## titanium molybdenum hafnium carbide TiMoHfC3 [P3m1]
PET-OMat-S (machine-learned potential) results
unit cell volume (Z = 2): 165.0 Å³

## NaBaLaI6 [P3]
HSE results
unit cell volume (Z = 1): 348.6 Å³

## B13O2 [R-3m]
GGA-PBEsol results
unit cell volume (hexagonal axes): 329.1 Å³
number of formula units Z: 3

## MnRhGe [P-62m]
r²SCAN results
unit cell volume: 133.0 Å³
number of formula units Z: 3

## Ta-Ir-Co compound Ta2Ir3Co3 [Pm]
GGA-PBEsol results
unit cell volume (Z = 1): 106.1 Å³

## Mn-Fe-Al compound MnFe2Al [I4/mmm]
PET-OMat-S (machine-learned potential) results
unit cell volume: 91.74 Å³
number of formula units Z: 2

## fluorite-type stannic oxide
r²SCAN results
remark: doubtful
unit cell volume (Z = 4): 130.1 Å³

## Pd2InSb [Pmn21]
r²SCAN results
unit cell volume: 156.4 Å³
number of formula units Z: 2

## cesium gold arsenide Cs2AuAs [Fm-3m]
GGA-PBE results
unit cell volume: 683.7 Å³
number of formula units Z: 4

## rock-salt SnTe [Fm-3m]
GGA-PBEsol results
unit cell volume: 247.3 Å³
number of formula units Z: 4
volume per atom: 30.92 Å³

## CdGePAs [I212121]
r2SCAN+rVV10 results
unit cell volume: 376.3 Å³
number of atoms in the cell: 16

## lithium nickelate [P2/c]
r2SCAN+U results
unit cell volume (16 atoms): 133.9 Å³
volume per atom: 8.370 Å³

## Cd2Si2Sb3I3 [Cm]
LDA results
unit cell volume: 559.2 Å³
number of atoms in the cell: 20

## barium silver phosphide Ba2AgP [R-3m]
PET-MAD-S 1.6 (machine-learned potential) results
unit cell volume (hexagonal axes): 459.1 Å³
number of atoms in the cell: 12
volume per atom: 38.26 Å³

## W2Se3S [Cm]
LDA results
unit cell volume: 227.2 Å³
number of formula units Z: 2

## HfZrN2 [P-6m2]
LDA results
unit cell volume: 45.20 Å³
number of formula units Z: 1